{"compound": "Eu₂O₂Te", "space_group": "I4/mmm", "method": "r2SCAN", "colour CIELAB (L*)": 35, "colour CIELAB (a*)": -1, "colour CIELAB (b*)": -13, "colour CIELAB (C*)": 13}
{"compound": "Ga₁₂CoY₄", "space_group": "Im3̄m", "method": "r2SCAN", "plasma frequency [eV]": 3.73, "rms Fermi velocity [×10⁵ m/s]": 6.37, "resistivity times mean free path [×10⁻¹⁶ Ω m²]": 23.7}
{"compound": "PtNiLiO₄", "space_group": "Imma", "method": "r2SCAN+U", "sizes of spin moments (with spin-orbit coupling, Ni) [μB]": 1.11}
{"compound": "Ba₂GeSiN₄", "space_group": "I4̄", "method": "MACE-MPA-0+D3(BJ) (machine-learned potential)", "energy of formation [eV per atom]": -0.93}